Simulation summary

| crystal | symmetry | functional | result |
|---|---|---|---|
| K3NbTe4 | I-43m | r2SCAN+rVV10 | unit-cell volume (Z = 2) 604.5 Å³ |
| hexagonal As1 Se1 Zr2 | P6$_{3}$/mmc, no. 194 | r2SCAN | unit-cell volume 165.8 Å³; number of formula units Z 2 |
| orthorhombic Au3 Lu1 | Pmmn, no. 59 | r2SCAN | unit-cell volume 152.4 Å³; number of atoms in the cell 8 |
| LiSn2Cl5 | P1 | PBEsol | unit-cell volume 215.3 Å³; number of atoms in the cell 8; volume per atom 26.92 Å³ |
| Si3C | P21/m | r2SCAN | unit-cell volume 123.6 Å³; number of formula units Z 2 |
| tetragonal Gd1 Na1 Pb2 Te4 | I4/mmm, no. 139 | r2SCAN | unit-cell volume 537.3 Å³; number of formula units Z 2; volume per atom 33.58 Å³ |
| tetragonal Ca4 Cd4 Ge3 Si1 | I4mm, no. 107 | PBEsol | unit-cell volume 549.2 Å³; number of formula units Z 2 |
| hexagonal Ag1 Ga1 Sc1 | P$\bar{6}$m2, no. 187 | AM05 | unit-cell volume (3 atoms) 53.99 Å³ |
| cubic Hg1 O1 Zr3 | Pm$\bar{3}$m, no. 221 | r2SCAN+rVV10 | unit-cell volume 88.70 Å³; number of atoms in the cell 5 |
| tetragonal Cu1 Mn7 N2 | P4/mmm, no. 123 | MACE-MPA-0 (machine-learned potential) | unit-cell volume (10 atoms) 107.4 Å³ |
| α-GeSe | Pnma, no. 62 | LDA | unit-cell volume 170.1 Å³; number of atoms in the cell 8 |
| tetragonal Cs1 O1 Rb1 | P4/nmm, no. 129 | r2SCAN+rVV10 | unit-cell volume 156.5 Å³; number of formula units Z 2 |
| tetragonal TlInTe$_{2}$ | - | HSE06 | unit-cell volume (Z = 4) 544.2 Å³ |
| orthorhombic La2 Pd1 Rh1 | Amm2, no. 38 | PET-OMat-S (machine-learned potential) | unit-cell volume 198.9 Å³; number of formula units Z 2; volume per atom 24.86 Å³ |
| tetragonal Co1 Cr1 Mn14 | P4/mmm, no. 123 | PBEsol | unit-cell volume (16 atoms) 165.9 Å³; volume per atom 10.37 Å³ |
| monoclinic As3 P1 Te6 | Cm, no. 8 | r2SCAN+D3(BJ) | unit-cell volume 557.9 Å³; number of atoms in the cell 20 |